DFT results

Ba3 O8 V2 (space group #166)
functional: vdW-DF-cx
unit cell volume (hexagonal axes, 39 atoms): 606.8 Å³

Hf7 Si8 Zr1 (space group #47)
functional: PBEsol
unit-cell volume (16 atoms): 272.8 Å³

Ba2 Bi1 O6 Ta1 (space group #123)
functional: PBE
volume of the unit cell: 162.4 Å³
number of formula units Z: 1

Al2 N3 Y1 (space group #71)
functional: PBE
unit cell volume: 129.7 Å³
number of atoms in the cell: 12

As2 Ba5 O2 (space group #12)
functional: r2SCAN+rVV10
volume of the unit cell (Z = 2): 552.1 Å³

Ga6AlN2As5 (space group Cm)
functional: PBEsol+D3(BJ)
unit-cell volume (Z = 2): 521.2 Å³
volume per atom: 18.61 Å³

Al3 As4 In2 P1 (space group #119)
functional: r2SCAN+D3(BJ)
cell volume V: 481.8 Å³
number of formula units Z: 2

F1 Na1 (space group #84)
functional: r2SCAN+rVV10
unit cell volume (Z = 30): 813.0 Å³

Co1 Fe3 Mn1 (space group #44)
functional: PET-OMat-S (machine-learned potential)
cell volume V (Z = 2): 110.0 Å³

Sb3 Sc4 Te1 (space group #65)
functional: r2SCAN+rVV10
conventional cell volume (Z = 2): 402.1 Å³

Eu1 F6 Sn1 (space group #225)
functional: r2SCAN
cell volume: 672.0 Å³
number of atoms in the cell: 32
volume per atom: 21.00 Å³

Be2 Ca1 P2 (space group #164)
functional: PET-MAD-S 1.6 (machine-learned potential)
unit-cell volume (Z = 1): 80.35 Å³

Ga1 O4 P1 (space group #82)
functional: B1WC
cell volume V (Z = 2): 182.7 Å³

F1 H1 Hg1 O1 (space group #31)
functional: optB86b-vdW
unit cell volume (8 atoms): 101.0 Å³

Cu1 O6 Te1 Ti1 (space group #15)
functional: r2SCAN+U
volume of the unit cell (Z = 4): 406.8 Å³

Rh2FeGa (space group I4/mmm)
functional: r2SCAN
unit-cell volume (Z = 2): 107.4 Å³
volume per atom: 13.42 Å³

Ba1 Li2 S4 Si1 (space group #121)
functional: r2SCAN
unit cell volume: 352.2 Å³
number of formula units Z: 2

O6 Se1 V2 (space group #136)
functional: PBE+U
cell volume (Z = 2): 194.4 Å³
volume per atom: 10.80 Å³

Au2 Cs1 P1 (space group #141)
functional: MACE-MPA-0 (machine-learned potential)
unit cell volume: 595.0 Å³
number of atoms in the cell: 16

As2 In6 P3 Sb1 (space group #157)
functional: r2SCAN+D3(BJ)
unit cell volume: 332.3 Å³
number of formula units Z: 1

Ba1 Cu2 Sb2 (space group #129)
functional: PBEsol
volume of the conventional unit cell (10 atoms): 226.9 Å³
volume per atom: 22.69 Å³

S6 Sn1 Sr1 Ti2 (space group #123)
functional: MACE-MPA-0 (machine-learned potential)
unit-cell volume: 214.7 Å³
number of formula units Z: 1

Cs3 Ho1 Se6 Y2 (space group #12)
functional: PBEsol
conventional cell volume: 749.2 Å³
number of formula units Z: 2

B2 Hf3 (space group #127)
functional: HSE06
unit-cell volume (Z = 2): 146.6 Å³

Hf4InPtN2 (space group P-6m2)
functional: r2SCAN+SOC
unit cell volume: 127.7 Å³
number of formula units Z: 1

Hf1 Nb1 Se4 (space group #10)
functional: optB88-vdW
cell volume V: 145.0 Å³
number of formula units Z: 1

Pd5Ag3 (space group Cmmm)
functional: AM05
conventional cell volume (16 atoms): 243.4 Å³
volume per atom: 15.21 Å³

Bi4 I4 S3 Se1 (space group #6)
functional: PET-MAD-S 1.6 (machine-learned potential)
volume of the unit cell (Z = 1): 397.9 Å³

VCu3 (space group P63/mmc)
functional: r2SCAN
unit cell volume: 99.88 Å³
number of atoms in the cell: 8
volume per atom: 12.48 Å³

AlB2-type TiB2 (space group #191)
functional: PBE
volume of the unit cell (Z = 1): 25.71 Å³
volume per atom: 8.571 Å³

CaNiCl6 (space group R-3)
functional: LDA
unit cell volume (hexagonal axes): 498.1 Å³
number of atoms in the cell: 24

fluorite-type PtSn2 (space group #225)
functional: optB88-vdW
unit-cell volume: 291.5 Å³
number of formula units Z: 4